Simulation summary

We ran r²SCAN on Au9 Bi2 Sr1 (R-3m, No. 166) and found that its energy above hull is 16 meV/atom, its cohesive energy is 3.33 eV/atom, its states at Fermi level is 0.36 per eV per atom, its unenhanced Sommerfeld coefficient is 10.2 mJ/(mol K²), its density is 14.69 g/cm³ and its formation energy with spin-orbit coupling is -0.216 eV/atom.
When Mg15 Ti1 (P-6m2, No. 187) is calculated with r²SCAN, the energy above hull is 38 meV/atom, the cohesive energy is 1.86 eV/atom, the states at Fermi level is 0.46 per eV per atom, the unenhanced Sommerfeld coefficient is 17.4 mJ/(mol K²) and the density is 1.93 g/cm³.